{"formula": "ZrSnSe4", "sg": "P2/m", "xc": "DFT-HSE06", "unit cell volume [Å³]": 174.7, "number of formula units Z": 1}
{"formula": "hexagonal MnS3", "sg": "No. 193", "xc": "DFT-PBE", "unit cell volume [Å³]": 290.6, "number of formula units Z": 4, "volume per atom [Å³]": 18.16}
{"formula": "cubic SnRhMnTi", "sg": "No. 216", "xc": "DFT-HSE06", "unit cell volume [Å³]": 233.6, "number of formula units Z": 4, "volume per atom [Å³]": 14.60}
{"formula": "orthorhombic GaKCsCl5", "sg": "No. 44", "xc": "DFT-r2SCAN", "unit cell volume (16 atoms) [Å³]": 517.7}